Computed values

With DFT-r2SCAN, we obtain for tetragonal CaAgIn5 in P4/mmm, no. 123 a bulk resistivity at room temperature of 18 micro-ohm cm.